Simulation summary

DFT-r2SCAN gives Mg<sub>4</sub>STe<sub>2</sub>Se (No. 6) a volume of 28.9 Å³ per atom. r2SCAN+DMFT at 600 K with J = 0.55 eV and a fixed double counting predicts that Zr<sub>4</sub>CoPd<sub>4</sub>Sn<sub>4</sub> (No. 215) (j: 0.55, double counting: fixed, bands: r2scan, kelvin: 600) has a magnetic ions' share of the states at the poorer edge of the gap by DMFT, taken as 0 if there is no gap or a wide band sets it of 0.00 %.